Simulation summary

We ran DFT (r2SCAN) on Zr6TiNb [I4/mmm] and found that its electric field gradient Vzz at Ti is 1.45 ×10²¹ V/m², its (Vxx − Vyy)/Vzz at the Ti site is 0.00, its magnitude of CQ(Ti) is 8.66 MHz, its max. NQR freq. (Ti) is 1.86 MHz, its electric field gradient Vzz at Nb is 4.19 ×10²¹ V/m² and its (Vxx − Vyy)/Vzz at the Nb site is 0.00. We ran DFT (r2SCAN) on LaMgZn17 [R3m] and found that its electric field gradient Vzz at La is 1.35 ×10²¹ V/m², its (Vxx − Vyy)/Vzz at the La site is 0.00, its magnitude of CQ(La) is 6.73 MHz, its max. NQR freq. (La) is 1.44 MHz, its electric field gradient Vzz at Mg is 0.49 ×10²¹ V/m² and its (Vxx − Vyy)/Vzz at the Mg site is 0.00.